DFT results

r2SCAN+D3(BJ) predicts that ordered PtSe0.75S1.25 (space group No. 6) has a cell volume of 241.6 Å³ and a number of atoms in the cell of 12.
r2SCAN predicts that PrScO3 (space group Pnma) has a cell volume of 262.4 Å³ and a number of formula units Z of 4.
PBE gives Ruddlesden–Popper Li2SrNb2O7 (space group No. 63) a cell volume of 577.6 Å³, a number of formula units Z of 4 and a volume per atom of 12.03 Å³.
PBE predicts that Pb4FeSb6S14 (space group No. 14) has a cell volume of 1264 Å³ and a number of formula units Z of 2.
PBE predicts that BiCu2InO4 (space group No. 10) has a cell volume of 127.5 Å³ and a number of atoms in the cell of 8.
MACE-MPA-0 (machine-learned potential) predicts that ordered Ba0.5Sr0.5Hf0.5Zr0.5O3 (space group No. 216) has a cell volume (40 atoms) of 592.6 Å³.
PET-OMAD-S (machine-learned potential) predicts that AgAl3 (space group No. 221) has a cell volume of 65.36 Å³ and a number of atoms in the cell of 4.
r2SCAN+D4 predicts that (C4H8O2)(C2I2) (space group C2/m) has a cell volume (36 atoms) of 470.5 Å³ and a volume per atom of 13.07 Å³.
r2SCAN gives Ta5Mn4Ni (space group No. 123) a cell volume of 141.9 Å³ and a number of atoms in the cell of 10.
HSE06 predicts that ordered CuGa0.5Al1.5 (space group No. 115) has a cell volume (6 atoms) of 95.57 Å³.
PBEsol predicts that Ni4AuGa3 (space group No. 123) has a cell volume of 98.66 Å³ and a number of formula units Z of 1.
HSE06 predicts that ZnWO4 (space group No. 14) has a cell volume (12 atoms) of 133.9 Å³.
HSE06 predicts that CdAsP (space group I212121) has a cell volume (Z = 4) of 286.9 Å³.
MACE-MPA-0+D3(BJ) (machine-learned potential) gives ZnO (space group No. 194) a cell volume of 55.18 Å³, a number of atoms in the cell of 4 and a volume per atom of 13.80 Å³.
r2SCAN gives LaYCu2S4 (space group No. 164) a cell volume (Z = 1) of 220.3 Å³.
r2SCAN gives Y6Fe14Co8Al (space group No. 225) a cell volume (Z = 4) of 1762 Å³.